Crystal, Symmetry, Functional, Result
Fe5Pt, Cmmm, DFT-r2SCAN, Fe 3d partial density of states at the Fermi level per eV per Fe atom 0.31; Pt 5d partial density of states at the Fermi level per eV per Pt atom 0.18
K₃BaCe₂O₆, "C2/m, No. 12", r²SCAN+U, Ba 5d partial density of states at the Fermi level per eV per Ba atom 0.030; Ce 5d partial density of states at the Fermi level per eV per Ce atom 0.005; Ce 4f partial density of states at the Fermi level per eV per Ce atom 4.47; O 2p partial density of states at the Fermi level per eV per O atom 0.009
Sr3Zn3Ga8, Immm, DFT-r2SCAN, Sr 4d partial density of states at the Fermi level per eV per Sr atom 0.26; Zn 3d partial density of states at the Fermi level per eV per Zn atom 0.008; Ga 4s partial density of states at the Fermi level per eV per Ga atom 0.048; Ga 4p partial density of states at the Fermi level per eV per Ga atom 0.20
Rb₂LiNiCl₆, "P-3m1, No. 164", r²SCAN+U+rVV10, Ni 3d partial density of states at the Fermi level per eV per Ni atom 0.37; Cl 3p partial density of states at the Fermi level per eV per Cl atom 0.33